Simulation summary

* W<sub>2</sub>Pd in C2/m, No. 12: r2SCAN volume of the unit cell (12 atoms) 187.1 Å³
* YScGaN<sub>3</sub> in Cm, No. 8: PBEsol volume of the unit cell 284.2 Å³, number of formula units Z 4
* K<sub>2</sub>WCl<sub>6</sub> (potassium hexachlorotungstate(IV)) in C2/m, No. 12: r2SCAN+U volume of the unit cell (Z = 2) 492.5 Å³
* full-Heusler LuPd<sub>2</sub>Sn: PBEsol volume of the unit cell (16 atoms) 290.4 Å³, volume per atom 18.15 Å³
* Cu2Ga2SeSTe2 in C2: r2SCAN volume of the unit cell 377.8 Å³, number of formula units Z 2
* BaVF<sub>6</sub> in R-3m, No. 166: HSE06 volume of the unit cell (hexagonal axes) 344.2 Å³, number of formula units Z 3, volume per atom 14.34 Å³
* CoTi in Pm-3m, No. 221: PBE volume of the unit cell (Z = 1) 26.52 Å³
* ZnCdSeS in Pm, No. 6: PET-OMat-S (machine-learned potential) volume of the unit cell 198.1 Å³, number of formula units Z 2
* Ru<sub>3</sub>CoAl<sub>4</sub> in I4/mmm, No. 139: r2SCAN volume of the unit cell (16 atoms) 205.0 Å³
* Hg<sub>3</sub>Zn<sub>2</sub>Se<sub>5</sub> in Cm, No. 8: r2SCAN volume of the unit cell (20 atoms) 532.5 Å³
* MgHg2 in R3m: vdW-DF-cx volume of the unit cell (hexagonal axes) 198.5 Å³, number of atoms in the cell 9
* CO<sub>2</sub> (carbon dioxide) in P2<sub>1</sub>3, No. 198: CHGNet 0.3.0 (machine-learned potential) volume of the unit cell (24 atoms) 314.4 Å³, volume per atom 13.10 Å³
* Li2SrCr2Se5 in P3m1: r2SCAN volume of the unit cell 216.1 Å³, number of atoms in the cell 10
* KBi<sub>2</sub> in I4<sub>1</sub>/amd, No. 141: PBEsol volume of the unit cell 419.8 Å³, number of formula units Z 4
* Ta<sub>6</sub>FeAl<sub>2</sub> in P-62m, No. 189: SevenNet-l3i5 (machine-learned potential) volume of the unit cell (9 atoms) 154.4 Å³
* Ga<sub>2</sub>Al<sub>5</sub>As<sub>4</sub>Bi<sub>3</sub> in R3m, No. 160: optPBE-vdW volume of the unit cell (hexagonal axes, 42 atoms) 1166 Å³